DFT results

ScCoIr$_2$Ga$_4$ in R$\bar{3}$m by r2SCAN → Co quadrupolar coupling magnitude 6.60 MHz, highest zero-field quadrupole resonance frequency of the Co nuclei 1.40 MHz